Simulation summary

Task: estimate the vdW-DF result for TiNb2Mn3 [P4/mmm] (+3.6% uniaxial strain along [001]).
Answer: net magnetic moment 0.04 μB/atom

Task: estimate the r2SCAN result for Bi7Ru16AsO48 [Cm].
Answer: net magnetic moment 0.09 μB/atom

Task: estimate the r2SCAN result for C15 NpIr2.
Answer: net magnetic moment 1.19 μB/atom

Q: What does r2SCAN+rVV10 give for C13H10CuN2O6 [P-1]?
A: The net magnetic moment is 0.03 μB/atom.

Q: What does r2SCAN give for V6MnRu5 [Immm]?
A: The net magnetic moment is 0.31 μB/atom.

Q: What does r2SCAN give for Dy4Ni3Ge [Pmm2] (remark: 4f moments left out)?
A: The net magnetic moment is 0.00 μB/atom.

Q: What does r2SCAN+D3(BJ) give for C12H11Cl3CoN6 [P-1] (at 3 GPa)?
A: The net magnetic moment is 0.09 μB/atom.

Q: What does r2SCAN give for Na2Ga2GeS6 [Fdd2]?
A: The net magnetic moment is 0.00 μB/atom.

Task: estimate the r2SCAN+rVV10 result for SrFeB [P4/nmm].
Answer: net magnetic moment 0.00 μB/atom

Q: What does HSE06 give for Zr3Ti3CN2 [P-31m] (2 + 2 superlattice) (remark: doubtful: a missing or small moment may come from starting with too little spin, or none)?
A: The net magnetic moment is 0.00 μB/atom.

Q: What does r2SCAN give for K3NaGa4O8 [P21/c]?
A: The net magnetic moment is 0.00 μB/atom.

Q: What does r2SCAN+rVV10 give for Ag3InGeO5 [P21/m]?
A: The net magnetic moment is 0.00 μB/atom.